DFT results

crystal	symmetry	case	method	share of antisites at 1000 K by a learned potential's cluster expansion [%]	ordering energy by a learned potential's cluster expansion [meV per atom]
Ta2WRe	Fm-3m	pair: Re W	PET-MAD, in a cluster expansion on structures that the potential relaxed and DFT didn't	50	-4